Q: What does r²SCAN give for perovskite TbMnO3?
A: The unit cell volume is 226.8 Å³ and the number of atoms in the cell is 20.

Task: estimate the r²SCAN result for Ba5Ag5Zn2 intermetallic [C2/m, no. 12].
Answer: unit cell volume (24 atoms) 782.4 Å³

Task: estimate the r²SCAN result for Li2Ca3N6 [P63/mcm].
Answer: unit cell volume (22 atoms) 271.3 Å³

Task: estimate the r²SCAN result for TiTa2C [Cmmm].
Answer: unit cell volume 121.2 Å³ and number of atoms in the cell 8

Task: estimate the r²SCAN result for Ag4Hg2Sn2SeS7 [P1, no. 1].
Answer: unit cell volume (16 atoms) 402.3 Å³

Q: What does r2SCAN+rVV10 give for yttrium copper scandium telluride (YCu2ScTe4) [P3m1, no. 156]?
A: The unit cell volume (8 atoms) is 213.1 Å³.

Task: estimate the PET-MAD-S 1.6 (machine-learned potential) result for barium zinc silicide (BaZnSi3) [I-4m2, no. 119].
Answer: unit cell volume (Z = 2) 203.1 Å³ and volume per atom 20.31 Å³

Q: What does r2SCAN+rVV10 give for magnesium cobalt antimonide (MgCoSb2) [P3, no. 143]?
A: The unit cell volume is 1611 Å³ and the number of formula units Z is 18.